{"formula": "Ba2 La1 O6 Te1", "sg": "C2/m, no. 12", "xc": "DFT (r2SCAN)", "N_5d(EF) of Ba in states/(eV·Ba atom)": 0.019, "N_5d(EF) of La in states/(eV·La atom)": 0.16, "N_4f(EF) of La in states/(eV·La atom)": 0.10, "N_5s(EF) of Te in states/(eV·Te atom)": 0.71, "N_5p(EF) of Te in states/(eV·Te atom)": 0.008, "N_2p(EF) of O in states/(eV·O atom)": 0.23}
{"formula": "Ca3AuSn3Bi2", "sg": "P-62m", "xc": "r2SCAN+rVV10", "N_3d(EF) of Ca in states/(eV·Ca atom)": 0.29, "N_5d(EF) of Au in states/(eV·Au atom)": 0.12, "N_5s(EF) of Sn in states/(eV·Sn atom)": 0.11, "N_5p(EF) of Sn in states/(eV·Sn atom)": 0.49, "N_6s(EF) of Bi in states/(eV·Bi atom)": 0.040, "N_6p(EF) of Bi in states/(eV·Bi atom)": 0.43}
{"formula": "Ni3Sn(PO4)4", "sg": "Pm", "xc": "r2SCAN+U", "N_3d(EF) of Ni in states/(eV·Ni atom)": 0.15, "N_5s(EF) of Sn in states/(eV·Sn atom)": 0.001, "N_5p(EF) of Sn in states/(eV·Sn atom)": 0.001, "N_3p(EF) of P in states/(eV·P atom)": 0.004, "N_2p(EF) of O in states/(eV·O atom)": 0.087}
{"formula": "Hf₃RuGa₃ intermetallic", "sg": "Cmcm, no. 63", "xc": "DFT (r2SCAN)", "N_5d(EF) of Hf in states/(eV·Hf atom)": 0.68, "N_4d(EF) of Ru in states/(eV·Ru atom)": 0.60, "N_4s(EF) of Ga in states/(eV·Ga atom)": 0.016, "N_4p(EF) of Ga in states/(eV·Ga atom)": 0.17}
{"formula": "BaIr₂Al₂ intermetallic", "sg": "P4/nmm, no. 129", "xc": "DFT (r2SCAN)", "N_5d(EF) of Ba in states/(eV·Ba atom)": 0.36, "N_5d(EF) of Ir in states/(eV·Ir atom)": 0.34, "N_3p(EF) of Al in states/(eV·Al atom)": 0.37}
{"formula": "Mg₂RhAu₅ intermetallic", "sg": "Pbam, no. 55", "xc": "DFT (r2SCAN)", "N_4d(EF) of Rh in states/(eV·Rh atom)": 0.35, "N_5d(EF) of Au in states/(eV·Au atom)": 0.057}
{"formula": "As1 Te2", "sg": "Pnma, no. 62", "xc": "r2SCAN+rVV10", "N_4s(EF) of As in states/(eV·As atom)": 0.021, "N_4p(EF) of As in states/(eV·As atom)": 0.21, "N_5s(EF) of Te in states/(eV·Te atom)": 0.017, "N_5p(EF) of Te in states/(eV·Te atom)": 0.32}
{"formula": "hafnium cobalt nitride Hf₃CoN", "sg": "Cmcm, no. 63", "xc": "DFT (r2SCAN)", "N_5d(EF) of Hf in states/(eV·Hf atom)": 0.38, "N_3d(EF) of Co in states/(eV·Co atom)": 0.38, "N_2p(EF) of N in states/(eV·N atom)": 0.034}
{"formula": "Ba₂Pd₃Ag intermetallic", "sg": "R-3m, no. 166", "xc": "DFT (r2SCAN)", "N_5d(EF) of Ba in states/(eV·Ba atom)": 0.64, "N_4d(EF) of Pd in states/(eV·Pd atom)": 0.20, "N_4d(EF) of Ag in states/(eV·Ag atom)": 0.059}
{"formula": "yttrium iron nickel silicide YFeNiSi₂", "sg": "I-4m2, no. 119", "xc": "DFT (r2SCAN)", "N_4d(EF) of Y in states/(eV·Y atom)": 0.59, "N_3d(EF) of Fe in states/(eV·Fe atom)": 1.04, "N_3d(EF) of Ni in states/(eV·Ni atom)": 0.45, "N_3p(EF) of Si in states/(eV·Si atom)": 0.21}
{"formula": "ScTiMo2C3", "sg": "Cm", "xc": "DFT (r2SCAN)", "N_3d(EF) of Sc in states/(eV·Sc atom)": 0.28, "N_3d(EF) of Ti in states/(eV·Ti atom)": 0.58, "N_4d(EF) of Mo in states/(eV·Mo atom)": 0.59, "N_2p(EF) of C in states/(eV·C atom)": 0.12}
{"formula": "Zr₂Pd₉Bi intermetallic", "sg": "P4/mmm, no. 123", "xc": "DFT (r2SCAN)", "N_4d(EF) of Zr in states/(eV·Zr atom)": 0.33, "N_4d(EF) of Pd in states/(eV·Pd atom)": 0.17, "N_6s(EF) of Bi in states/(eV·Bi atom)": 0.020, "N_6p(EF) of Bi in states/(eV·Bi atom)": 1.08}